{"formula": "Ca2Pt4Zn3Ge", "sg": "P-4m2", "xc": "r2SCAN meta-GGA", "interband ε_2 at 0.5 eV": 72, "interband ε_2 at 0.75 eV": 44, "interband ε_2 at 1 eV": 39, "interband ε_2 at 1.25 eV": 36, "interband ε_2 at 1.5 eV": 28, "interband ε_2 at 2 eV": 15}
{"formula": "TiMg₂O₄", "sg": "P4₁22", "case": "V_O, site 8d at 0.03 0.26 0.75, in the growth that favours it most", "xc": "r2SCAN with HSE06 band edges", "remark": "further charges may be stable", "formation energy at the VBM for charge state +2 [eV]": -5.68, "formation energy at the VBM for charge state +1 [eV]": -1.98, "formation energy at the VBM for charge state 0 [eV]": 2.09}
{"formula": "Al₄CuRhY₂", "sg": "Amm2", "xc": "r2SCAN meta-GGA", "bulk modulus [GPa]": 94}
{"formula": "InNi₂Pr(100)", "sg": "Pmma", "case": "terminated by half a layer of Ni, with PrNiIn beneath", "xc": "r2SCAN meta-GGA", "surface energy [J/m^2]": 1.33}